Calculated properties

Calculations on Rb2CdGeTe4 (I-42m) with r2SCAN+rVV10 yield a V<sub>zz</sub>(Ge) of -0.82 ×10²¹ V/m², an electric field gradient asymmetry η at the germanium nucleus of 0.00, a magnitude of the Ge quadrupole coupling constant of 3.89 MHz, a highest zero-field quadrupole resonance frequency of the Ge nuclei of 0.649 MHz, a V<sub>zz</sub>(Te) of 51.8 ×10²¹ V/m² and an electric field gradient asymmetry η at the tellurium nucleus of 0.61.

With r2SCAN+rVV10, we obtain for Ba<sub>6</sub>GeO<sub>2</sub> (C2/m, No. 12) a bulk modulus (K) of 10.2 GPa.

With r2SCAN, we obtain for the (10-14) facet of BeCu<sub>2</sub>Sr (R-3m, No. 166) a work function of 3.00 eV.

Calculations on a (100)-oriented surface of quadruple perovskite ErCu3Fe4O12 (half a layer of Fe termination above 2 O, from the bulk band edges) with HSE06 (remark: 4f levels left out) yield a surface ionization potential of 7.37 eV.